Calculated properties

Calculations on SiC (carborundum) (space group P3m1) with r2SCAN yield a largest component of the Pockels tensor of 0.43 pm/V, a (n³r)_max of 7.19 pm/V and a highest n³r normalized by the relative permittivity in the field direction of 0.73 pm/V.

Calculations on NaGaSiO4 (space group P6_3) with r2SCAN yield a largest component of the Pockels tensor of 0.79 pm/V, a (n³r)_max of 3.17 pm/V and a highest n³r normalized by the relative permittivity in the field direction of 0.47 pm/V.

With r2SCAN and r2SCAN+rVV10, we obtain for K3SbS4 (potassium tetrathioantimonate) (space group I-43m) a largest component of the Pockels tensor of 3.00 pm/V, a (n³r)_max of 22.2 pm/V, a highest n³r normalized by the relative permittivity in the field direction of 3.03 pm/V and a refractive index of 1.949.